W [Im-3m], Pd migration by the vacancy mechanism, bcc, on W's site, paired with a vacancy of W by r²SCAN -> migration barrier (in all three dimensions) 1.92 eV, top of the highest hop in which the guest moves 0.99 eV, activation energy of diffusion 4.94 eV, vacancy formation energy 3.67 eV, solute-vacancy binding energy (positive if they attract) 0.64 eV
CaScO4B [Pnma], Ca_i migration, ion charge: 2, path: the easiest by r2SCAN on a learned potential's paths -> migration barrier 0.54 eV
HfSiO4 [I41/amd], Ta migration by the interstitial mechanism, zircon-type, charge +5 by HSE -> migration barrier (along [0 0 1]) 1.12 eV
hafnium dioxide, migration of the Ti_Hf–V_Hf pair, monoclinic, 4- charge state by RPA+ on r2SCAN's orbitals (remark: this method missed its lab check) -> migration barrier (along [0 0 1]) 2.43 eV
Ti3B4 [Immm], B migration by the vacancy mechanism, path: the easiest by r2SCAN on a learned potential's paths -> migration barrier 1.68 eV
BaNiO2 [Cmcm], Ba migration by the vacancy mechanism, charge: 2, path: the easiest by r2SCAN+U on a learned potential's paths -> migration barrier 1.64 eV
MoS2, Al migration by the interstitial mechanism, bulk 2H, charge +1 by RPA+ on HSE06's orbitals (remark: The program warned of gap_may_close; this method missed its lab check) -> migration barrier (within the (0 0 1) plane) 1.32 eV
trisilicon tetranitride, He_i migration, β-phase, neutral charge state by RPA+ on r2SCAN's orbitals (remark: In this method r2SCAN's two structures are level within 0.03 eV, so they probably aren't its own minimum and saddle, and its own barrier may be higher; this method missed its lab check) -> migration barrier (along [0 0 1]) 0.00 eV
GeO2, Cu migration by the interstitial mechanism, rutile, charge +2, unpaired electrons: 1 by CCSD(T) embedded in RPA+ (remark: this method missed its lab check) -> migration barrier (along [0 0 1]) 0.36 eV
Y3Al5O12, Fe migration by the interstitial mechanism, garnet, charge +3, unpaired electrons: 5 by HSE (remark: this method missed its lab check) -> migration barrier (in all three dimensions) 0.90 eV
AlN, C migration by the vacancy mechanism, wurtzite, on N's site, paired with a vacancy of N, charge +2 by RPA+ on r2SCAN's orbitals (remark: this method missed its lab check) -> migration barrier (within the (0 0 1) plane) 3.40 eV
lanthanum(III) oxide, migration of the N_O–V_O pair, hexagonal, 1- charge state by RPA+ on r2SCAN's orbitals (remark: At the highest saddle the closed shell isn't the lowest electronic state; r2SCAN's gap at that k-point is only 0.43 eV in one structure, and the RPA is unsure at small gaps; this method missed its lab check) -> migration barrier (within the (0 0 1) plane) 2.13 eV